First-principles data

Q: What does WC give for tetragonal ScMgNO [No. 123]?
A: The cell volume is 42.36 Å³, the number of atoms in the cell is 4 and the volume per atom is 10.59 Å³.

Task: estimate the r²SCAN result for rock salt WC.
Answer: cell volume 83.12 Å³ and number of atoms in the cell 8

Q: What does r²SCAN give for hexagonal Ho2SrTe3 [No. 194]?
A: The cell volume is 376.3 Å³, the number of formula units Z is 2 and the volume per atom is 31.36 Å³.

Q: What does vdW-DF2 give for tetragonal CdSiAs2 [No. 115]?
A: The cell volume (4 atoms) is 109.3 Å³.

Q: What does GGA-PBEsol give for tetragonal Co2BaN2 [No. 140]?
A: The cell volume is 320.4 Å³ and the number of atoms in the cell is 20.

Q: What does r2SCAN+rVV10 give for ScInPo2 [R-3m]?
A: The cell volume (hexagonal axes) is 388.3 Å³ and the number of formula units Z is 3.

Task: estimate the r²SCAN result for tetragonal Ti4HfB5 [No. 87].
Answer: cell volume 242.4 Å³, number of formula units Z 2 and volume per atom 12.12 Å³

Q: What does r2SCAN+rVV10 give for Bi2OSe2 [P21/c]?
A: The cell volume (Z = 4) is 470.4 Å³.

Q: What does r²SCAN give for monoclinic ordered Cd0.5Hg0.5Se [No. 8]?
A: The cell volume (16 atoms) is 467.1 Å³ and the volume per atom is 29.19 Å³.

Q: What does HSE give for tetragonal BaGe3 [No. 139]?
A: The cell volume is 775.5 Å³ and the number of atoms in the cell is 32.

Task: estimate the r²SCAN result for monoclinic Ra3Ge4P6 [No. 11].
Answer: cell volume (26 atoms) 696.0 Å³

Task: estimate the r²SCAN result for orthorhombic BiMnLiO [No. 51].
Answer: cell volume (8 atoms) 140.9 Å³

Q: What does r2SCAN+rVV10 give for rhombohedral BaHfB2O6 [No. 148]?
A: The cell volume (hexagonal axes, 30 atoms) is 384.6 Å³ and the volume per atom is 12.82 Å³.

Q: What does r²SCAN give for orthorhombic Ni6Pd3Fe2Mn [No. 25]?
A: The cell volume is 146.6 Å³, the number of formula units Z is 1 and the volume per atom is 12.21 Å³.

Task: estimate the AM05 result for tetragonal PbCl2F [No. 139].
Answer: cell volume (Z = 4) 531.5 Å³

Task: estimate the r2SCAN+rVV10 result for triclinic FeCN4H7S [No. 2].
Answer: cell volume (Z = 2) 285.3 Å³